Computed values

compound & space group & case & theory & remark & result \\
\hline
orthorhombic Rb₂NiBr₂Cl₂ & Cmmm & - & r2SCAN+U+rVV10 & - & cell volume per atom 34 Å^3/atom \\
amorphous 53.8GeO₂-38.7PbO-7.5Al₂O₃ (mol%) & - & - & r2SCAN+rVV10 & a learned potential made the glass & glass-limit thermal conductivity at 300 K from Cahill's formula 0.56 W m⁻¹ K⁻¹; Cahill minimum lattice thermal conductivity κ_min at high temperature 0.59 W m⁻¹ K⁻¹; speed of sound (longitudinal) 3.22 km s⁻¹; v_T 1.73 km s⁻¹ \\
tetragonal Sr₂MnPt₇P₃ & I4̄m2 & - & r²SCAN & - & bulk modulus B 154 GPa \\
tetragonal Mo₂O₅ & I4̄ & - & r2SCAN+U & - & elastic constant C16 -18.8 GPa \\
tetragonal CrRh₂ & I4/mmm & - & HSE & - & minimum optical phonon frequency ω_min at the Γ point (imaginary modes negative) 131.1 cm^-1 \\
V6MnSi & Pm-3 & - & r²SCAN & - & modulus of rigidity 106 GPa; Young's modulus 264 GPa; Poisson's ratio 0.25; crystallographic density D_x 6.29 g/cm^3; hydrostatic bulk modulus 172 GPa; A_U 0.03 \\
crystalline Zr₃AlN₄ deposited on a-HfO₂, interfacial oxygen 2 nm⁻² & - & - & r2SCAN with HSE06 band edges & a learned potential made the glass; doubtful & p-SBH 4.311 eV \\
monoclinic NH₄ScAs₂O₇ & P2₁/c & antisite Sc on the As sublattice, 4e site (0.44, 0.63, 0.69), in equilibrium with the decomposition products of the host & r2SCAN with HSE06 band edges & further charges may be stable; The perfect crystal gains by a distortion that a defect or a carrier set off in another calculation, so it is probably unstable at 0 K, and these numbers are for the undistorted form; From another starting structure this defect rearranged the whole cell, so a lower form exists, its energies are upper limits, and its levels may be wrong & formation energy (charge 0, Fermi level at VBM) 4.82 eV; formation energy (charge -1, Fermi level at VBM) 7.30 eV; formation energy (charge -2, Fermi level at VBM) 9.83 eV \\
zinc-blende InN & - & - & r2SCAN + spin-orbit coupling & The undoped crystal's own electrons and holes change the coefficient by 10 μV/K or more up to 10²⁰ per cm³ at 300 K, up to 10²⁰ at 600 K and up to 10²⁰ at 900 K, and the second set's often at heavier doping and lower temperature too. Those values, of which some even have their sign reversed, hang on the gap, and on giving electrons and holes the same relaxation time. r2SCAN can close a real gap. HSE06 gives these bands a gap of 0.48 eV & undoped electrical conductivity over relaxation time at 300 K 0.72 ×10¹⁸ per Ω m s; undoped electrical conductivity over relaxation time at 600 K 2.0 ×10¹⁸ per Ω m s; undoped electrical conductivity over relaxation time at 900 K 3.7 ×10¹⁸ per Ω m s \\
orthorhombic Rb₄K₂Au₄BrCl & Imm2 & - & PBEsol+D3 & doubtful: the gap is so narrow that the bands may be inverted & CBM effective mass 0.27 mₑ \\
rhombohedral GeSbSe₃ & R3̄ & - & rVV10 & - & cell volume per atom 28 Å^3/atom \\
C13H10BrNO & P21 & - & r2SCAN+rVV10 & - & m_h* along a 1.4 mₑ \\